trigonal SnPtS₄ (tin platinum sulfide) (P3m1, No. 156) by PET-OMat-S+D3(BJ) (machine-learned potential) -> conventional cell volume 121.3 Å³, number of formula units Z 1
tetragonal AlGaAgNaO₄ (I4̄, No. 82) by vdW-DF3-opt2 -> unit-cell volume (16 atoms) 207.3 Å³
tetragonal Pt₈Ge (platinum germanide) (I4/mmm, No. 139) by r2SCAN -> volume of the unit cell (Z = 2) 273.7 Å³
orthorhombic Cd₃ZnTe₄ (cadmium zinc telluride) (Pmn2₁, No. 31) by r²SCAN+rVV10 -> volume of the conventional unit cell 525.9 Å³, number of atoms in the cell 16, volume per atom 32.87 Å³
tetragonal GeSi (I4/mmm, No. 139) by PET-OMAD-S (machine-learned potential) -> unit cell volume (4 atoms) 69.08 Å³
AgZnGaTe3 (Cm) by r²SCAN+rVV10 -> unit cell volume (Z = 2) 354.7 Å³
monoclinic Na₂Sr₃NpO₆ (sodium strontium neptunium oxide) (C2/m, No. 12) by r2SCAN -> unit cell volume (24 atoms) 373.7 Å³
Ti2MoSn (P4/mmm) by MS-B86bl -> unit-cell volume 69.00 Å³, number of formula units Z 1
Nb2GeC MAX phase (P63/mmc) by r2SCAN -> unit-cell volume (Z = 2) 114.8 Å³
Ta2Zn4N (I4122) by r2SCAN -> conventional cell volume (56 atoms) 761.6 Å³
Rb2CuBr5 (I4mm) by r²SCAN+rVV10 -> cell volume V (16 atoms) 521.3 Å³, volume per atom 32.58 Å³
gamma-In₂S₃ by PET-OMAD-S+D3(BJ) (machine-learned potential) -> volume of the unit cell (Z = 1) 105.8 Å³
trigonal La₂YLuO₆ (lanthanum yttrium lutetium oxide) (P3m1, No. 156) by PBEsol -> volume of the unit cell 143.6 Å³, number of formula units Z 1, volume per atom 14.36 Å³
Se2Te (C2) by r²SCAN+D4 -> conventional cell volume (Z = 2) 176.0 Å³
tetragonal Tl₄PbTe₃ (thallium lead telluride) (I4/mcm, No. 140) by PBE -> cell volume (Z = 4) 1090 Å³, volume per atom 34.06 Å³
langasite-type NbGa₃Ba₃Si₂O₁₄ by r2SCAN -> volume of the conventional unit cell (23 atoms) 328.2 Å³
monoclinic Sb₄S₂TeSeCl₄ (Cm, No. 8) by rev-vdW-DF2 (remark: doubtful: it relaxed to a cell whose proportions differ from the given one's by over 8%) -> cell volume V 673.3 Å³, number of formula units Z 2
rutile (TiO₂) by MACE-MPA-0 (machine-learned potential) -> volume of the conventional unit cell 64.08 Å³, number of atoms in the cell 6
tetragonal intermetallic Sc₅Au₄Zn (P4/mmm, No. 123) by r2SCAN -> cell volume V (10 atoms) 191.8 Å³
hexagonal CaAuP (calcium gold phosphide) (P6₃/mmc, No. 194) by r2SCAN -> cell volume V 124.7 Å³, number of formula units Z 2
GdNi5 (P6/mmm) by PBEsol -> unit cell volume (Z = 1) 78.64 Å³
monoclinic Mg₂Sb₂Se₃SI₂ (Cm, No. 8) by PBEsol -> unit-cell volume (20 atoms) 522.6 Å³, volume per atom 26.13 Å³
rhombohedral MgLu₂SnO₆ (magnesium lutetium tin oxide) (R3̄, No. 148) by SevenNet-0 (machine-learned potential) -> unit-cell volume (hexagonal axes) 384.6 Å³, number of formula units Z 3
trigonal Ga₃P₂As (P3m1, No. 156) by GFN1-xTB (tight binding) -> unit cell volume (6 atoms) 137.8 Å³, volume per atom 22.96 Å³